Calculated properties

Formula	Space group	Method	Result
Cd2HgTe3	P-4m2	DFT-r2SCAN	volume of the conventional unit cell (Z = 2) 424.0 Å³
Rb3K3TeS2Se3	R3, #146	vdW-DF3-opt1	volume of the conventional unit cell (hexagonal axes) 1262 Å³; number of formula units Z 3; volume per atom 35.06 Å³
LiZrGa	P4/nmm, #129	DFT-r2SCAN	volume of the conventional unit cell 109.9 Å³; number of atoms in the cell 6
NbW3Se6Te2	P-6m2, #187	rev-vdW-DF2	volume of the conventional unit cell (Z = 1) 263.1 Å³